First-principles data

crystal & symmetry & case & functional & result \\
\hline
NbSi2 & P6422 & on the lattice of CrSi2 & PBE & density of states N(E) averaged over approximately EF ± 0.2 eV 0.378 states/eV per atom \\
Ag2InSn & P4/mmm & - & PBE & density of states N(E) averaged over approximately EF ± 0.2 eV 0.371 states/eV per atom; mean Fermi speed 10.96 10⁵ m/s \\
PtNiSe2 & - & sheet & LDA & density of states N(E) averaged over approximately EF ± 0.2 eV 0.634 states/eV per atom \\
ZrPd2 & I4/mmm & - & LDA & density of states N(E) averaged over approximately EF ± 0.2 eV 0.604 states/eV per atom; mean Fermi speed 4.182 10⁵ m/s \\
YRu2Si2 & I4/mmm & - & r²SCAN & density of states N(E) averaged over approximately EF ± 0.2 eV 0.447 states/eV per atom; ħω_p (directional average) 4.669 eV; ab-plane unscreened plasma frequency 4.202 eV; Drude ħω_p (c-axis component) 5.486 eV; mean ρ0 × λ over crystal directions 13.51 10⁻¹⁶ Ω m²; resistivity–mean free path product in the basal plane 16.36 10⁻¹⁶ Ω m² \\
Pb2TaSnO6 & P4/mmm & keeping the Ca2TaSnO6 lattice & r²SCAN & density of states N(E) averaged over approximately EF ± 0.2 eV 0.434 states/eV per atom \\
hcp Re & P63/mmc & -1.5% biaxial strain in the (10-10) plane & LDA+SOC & density of states N(E) averaged over approximately EF ± 0.2 eV 0.766 states/eV per atom \\
MoReS2Se2 & P-6m2 & - & r²SCAN & density of states N(E) averaged over approximately EF ± 0.2 eV 0.339 states/eV per atom; spin polarisation in the vicinity of the Fermi level 55.22 %; maximum site-projected spin moment 0.645 μB \\
OsO2 & P42/mnm & keeping the RhO2 lattice & PBEsol & density of states N(E) averaged over approximately EF ± 0.2 eV 0.608 states/eV per atom \\
IrAl3 & P63/mmc & (0001) in-plane biaxial strain of -1.5% & RPBE & density of states N(E) averaged over approximately EF ± 0.2 eV 0.236 states/eV per atom; strain energy Es 9.306 meV/atom; average in-plane normal stress (+ tensile, − compressive) -6.460 GPa \\
TaGe & P63/mmc & - & PBEsol & density of states N(E) averaged over approximately EF ± 0.2 eV 0.847 states/eV per atom \\
B2 BePd & - & - & r²SCAN & density of states N(E) averaged over approximately EF ± 0.2 eV 0.394 states/eV per atom; mean Fermi speed 6.292 10⁵ m/s; Voigt–Reuss–Hill shear modulus 68.78 GPa; aggregate Young's modulus Y (VRH) 183.8 GPa; elastic constant C11 252.4 GPa; elastic constant C12 153.8 GPa \\
BaZn & Pm-3m & - & PBE & density of states N(E) averaged over approximately EF ± 0.2 eV 0.764 states/eV per atom; mean Fermi speed 6.128 10⁵ m/s \\
NiSe & P63/mmc & keeping the NiS lattice & PBEsol & density of states N(E) averaged over approximately EF ± 0.2 eV 0.519 states/eV per atom; mean Fermi speed 4.604 10⁵ m/s; maximum site-projected spin moment 0.000 μB \\
Ge3SiC2 & P3m1 & - & r2SCAN+rVV10 & density of states N(E) averaged over approximately EF ± 0.2 eV 0.258 states/eV per atom \\
Na2TiMoO6 & P4/mmm & - & LDA & density of states N(E) averaged over approximately EF ± 0.2 eV 0.082 states/eV per atom \\